First-principles data

r2SCAN+rVV10 gives SmBr₃ (samarium bromide) (Cmcm) a second-order elastic constant C11 of 75.9 GPa, a second-order elastic constant C12 of 14.6 GPa, a second-order elastic constant C13 of 28.4 GPa, a second-order elastic constant C22 of 26.3 GPa, a second-order elastic constant C23 of 9.2 GPa and a second-order elastic constant C33 of 71.1 GPa.

DFT (r2SCAN) gives ScZr₅C₆ (scandium zirconium carbide) (C2/m) a second-order elastic constant C11 of 417 GPa, a second-order elastic constant C12 of 116 GPa, a second-order elastic constant C13 of 119 GPa, a second-order elastic constant C22 of 419 GPa, a second-order elastic constant C23 of 120 GPa and a second-order elastic constant C33 of 414 GPa.

DFT (r2SCAN) gives In₃GeO₆ (Cmc2₁) a second-order elastic constant C44 of 30.3 GPa, a second-order elastic constant C55 of 47.5 GPa and a second-order elastic constant C66 of 39.8 GPa.

DFT (r2SCAN) predicts that ThNiSi (thorium nickel silicide) (I4₁md) has a second-order elastic constant C11 of 193 GPa, a second-order elastic constant C12 of 86.5 GPa, a second-order elastic constant C13 of 102 GPa, a second-order elastic constant C33 of 187 GPa, a second-order elastic constant C44 of 32.0 GPa and a second-order elastic constant C66 of 56.1 GPa.

DFT (r2SCAN) predicts that MgPdPtAu (Pmmm) has a second-order elastic constant C11 of 204 GPa, a second-order elastic constant C12 of 136 GPa, a second-order elastic constant C13 of 144 GPa, a second-order elastic constant C22 of 202 GPa, a second-order elastic constant C23 of 129 GPa and a second-order elastic constant C33 of 198 GPa.

r2SCAN+rVV10 predicts that Ba₂GeTe₂Se₂ (P2₁/m) has a second-order elastic constant C46 of -2.0 GPa.

DFT (r2SCAN) gives TiNiZn (Cmcm) a second-order elastic constant C11 of 262 GPa, a second-order elastic constant C12 of 118 GPa, a second-order elastic constant C13 of 102 GPa, a second-order elastic constant C22 of 181 GPa, a second-order elastic constant C23 of 138 GPa and a second-order elastic constant C33 of 249 GPa.

DFT (r2SCAN) gives LiSnF₅ (lithium tin fluoride) (C2/c) a second-order elastic constant C44 of 8.4 GPa, a second-order elastic constant C55 of 30.4 GPa, a second-order elastic constant C66 of 7.5 GPa, a second-order elastic constant C15 of 0.2 GPa, a second-order elastic constant C25 of 4.9 GPa and a second-order elastic constant C35 of -26.4 GPa.